{"compound": "Ti2Al3", "space_group": "No. 139", "method": "r2SCAN", "unit cell volume [Å³]": 160.3, "number of formula units Z": 2}
{"compound": "K2NaCrF6", "space_group": "No. 225", "method": "r²SCAN+U", "unit cell volume (Z = 4) [Å³]": 559.2}
{"compound": "BiTe3", "space_group": "P4/mmm", "method": "N12", "unit cell volume [Å³]": 129.1, "number of atoms in the cell": 4, "volume per atom [Å³]": 32.27}
{"compound": "V3O2F4", "space_group": "No. 31", "method": "PBE", "unit cell volume (Z = 2) [Å³]": 209.4}
{"compound": "AcCuSbH", "space_group": "No. 156", "method": "r2SCAN", "unit cell volume [Å³]": 82.20, "number of atoms in the cell": 4}
{"compound": "ZnHg3S3Te", "space_group": "No. 25", "method": "PBEsol", "unit cell volume [Å³]": 168.9, "number of formula units Z": 1, "volume per atom [Å³]": 21.12}
{"compound": "Ba2RuTaO6", "space_group": "No. 123", "method": "SevenNet-l3i5 (machine-learned potential)", "unit cell volume (10 atoms) [Å³]": 138.0}
{"compound": "CdZn4Se4Te", "space_group": "No. 160", "method": "GAM", "unit cell volume (hexagonal axes) [Å³]": 823.1, "number of formula units Z": 3}
{"compound": "Pb2ZrRuO6", "space_group": "No. 225", "method": "PBEsol", "unit cell volume (40 atoms) [Å³]": 522.8}
{"compound": "Ta4BAs", "space_group": "No. 124", "method": "r2SCAN", "unit cell volume (Z = 2) [Å³]": 181.4, "volume per atom [Å³]": 15.12}
{"compound": "Nb2CN", "space_group": "No. 166", "method": "r2SCAN", "unit cell volume (hexagonal axes) [Å³]": 266.2, "number of atoms in the cell": 24, "volume per atom [Å³]": 11.09}
{"compound": "HCdOBr", "space_group": "No. 186", "method": "MACE-MPA-0 (machine-learned potential)", "unit cell volume [Å³]": 139.2, "number of formula units Z": 2}
{"compound": "InOF", "space_group": "No. 31", "method": "r²SCAN+rVV10", "unit cell volume (6 atoms) [Å³]": 80.88}
{"compound": "NiPdVSe4", "space_group": "No. 74", "method": "r2SCAN", "unit cell volume (28 atoms) [Å³]": 553.6}
{"compound": "GaAl2Sb3", "space_group": "No. 21", "method": "LDA", "unit cell volume (Z = 4) [Å³]": 676.5}
{"compound": "Ta3Mo2CrN6", "space_group": "No. 12", "method": "PBE", "unit cell volume (Z = 2) [Å³]": 245.3}
{"compound": "TcSn15Ge31Si16S", "space_group": "No. 1", "method": "r2SCAN", "unit cell volume (Z = 1) [Å³]": 1560}
{"compound": "WGeSi", "space_group": "No. 65", "method": "PET-MAD-S 1.6 (machine-learned potential)", "unit cell volume [Å³]": 170.4, "number of atoms in the cell": 12, "volume per atom [Å³]": 14.20}
{"compound": "Cu3P2", "space_group": "No. 115", "method": "r²SCAN+SOC", "unit cell volume (Z = 1) [Å³]": 68.66, "volume per atom [Å³]": 13.73}
{"compound": "Nb2Al", "space_group": "No. 139", "method": "PET-OMAD-S (machine-learned potential)", "unit cell volume [Å³]": 102.9, "number of atoms in the cell": 6, "volume per atom [Å³]": 17.15}
{"compound": "Mo5Ru3Ni2", "space_group": "No. 8", "method": "PET-OMat-S (machine-learned potential)", "unit cell volume [Å³]": 284.2, "number of formula units Z": 2}
{"compound": "Re2AgZn", "space_group": "No. 123", "method": "PBEsol", "unit cell volume (Z = 1) [Å³]": 59.02}
{"compound": "ordered InP0.5As0.5", "space_group": "No. 156", "method": "PBE", "unit cell volume [Å³]": 224.0, "number of atoms in the cell": 8}
{"compound": "Ta2MoN3", "space_group": "No. 190", "method": "PET-OMat-S (machine-learned potential)", "unit cell volume (12 atoms) [Å³]": 136.0}